Simulation summary

Q: What does r2SCAN+rVV10 fit to orders give for Cr2CF2 [P63mc] (transition: Néel)?
A: The Curie-Weiss temperature by the fit to orders is -976 K, the magnon bandwidth by the fit to orders is 428 meV and the magnon speed by the fit to orders is 91.5 km/s.

Task: estimate the GW (G0W0@PBE) result for ScAlN2 [P4/mmm] (+1.2% uniaxial strain along [110]).
Answer: theoretical band gap 1.72 eV